DFT results

monoclinic MgGeO<sub>3</sub> in #11
functional: SevenNet-0+D3(BJ) (machine-learned potential)
lowest zone-center optical phonon frequency (negative if imaginary): 82.40 cm^-1

monoclinic Ga<sub>2</sub>VMoO<sub>6</sub> in #15
functional: r2SCAN+U
average spin moment per V atom including induced moments: 2 μB
average spin moment per Mo atom including induced moments: 3 μB